First-principles data

Within r2SCAN+rVV10 with HSE06 band edges, cubic MnS(100)/orthorhombic Si₂CN₄(100) is found to have a valence-band edge of MnS above that of Si₂CN₄ of 1.05 eV and a conduction-band edge of MnS above that of Si₂CN₄ of -1.90 eV.

VSb₃(PO₄)₄ (Pm) was studied in r2SCAN+U, where its Curie point equals 0.65 K, its mean-field critical temperature equals 1.9 K, its Weiss temperature equals 1.9 K, its spin wave (SW) bandwidth WSW equals 1.0 meV, its stiffness constant D in the magnon dispersion E = Dq² equals 0.95 meV Å² and its exchange stiffness A equals 0.00 pJ/m.

Within r2SCAN+rVV10, amorphous ZnSnGeOx (Zn:Sn:Ge = 75:16:9) (remark: a learned potential made the glass) is found to have a density of 5.70 g/cm^3.

KNa₂Au₃SbP (R3m) was studied in hybrid DFT (HSE06), where its atomic volume equals 25.5 A^3/atom.

Within DFT (r2SCAN), In on Sn's site next to a vacancy of O in rutile SnO2 (P42/mnm) (remark: at or just beyond a band edge in HSE06) is found to have a (+/-) charge transition level above the VBM of 1.88 eV.

Within r2SCAN+rVV10, a (10-11)-oriented surface of NiCu₂Sn₄ (R-3m) (10.8 Å thick film) is found to have a DOS within ~0.2 eV of EF of 0.386 states/eV per atom.

Within DFT (r2SCAN), Sr₂Pd₅Sn₃ (Ibam) is found to have a Sr-site Vzz of -0.41 ×10²¹ V/m², a ηQ(Sr) of 1, a magnitude of e²qQ/h at the Sr site of 3.04 MHz and a highest nuclear quadrupole resonance frequency of strontium of 0.462 MHz.

Within r2SCAN+SOC, Tl₅LaCl₈ (I-4) is found to have a SOC-induced valence-band spin splitting of 14 meV, a conduction-band spin splitting of 56 meV and a k-linear conduction-band spin-splitting coefficient of 0.40 eV Å.